DFT results

When Cs2ScGaS4 in Fddd is calculated with r2SCAN+rVV10, the electric field gradient V_zz at Cs is 7.78 ×10²¹ V/m², the quadrupole asymmetry parameter for cesium is 0.52, the magnitude of e²qQ/h at the Cs site is 0.645 MHz, the frequency of the uppermost Cs NQR line is 0.134 MHz, the electric field gradient V_zz at Sc is -1.82 ×10²¹ V/m² and the quadrupole asymmetry parameter for scandium is 0.51. When Ra2ScTaO6 in Fm-3m is calculated with r2SCAN, the electric field gradient V_zz at Ra is 0.00 ×10²¹ V/m², the electric field gradient V_zz at Sc is 0.00 ×10²¹ V/m², the electric field gradient V_zz at Ta is 0.00 ×10²¹ V/m², the electric field gradient V_zz at O is 1.39 ×10²¹ V/m², the quadrupole asymmetry parameter for oxygen is 0.00 and the magnitude of e²qQ/h at the O site is 0.860 MHz.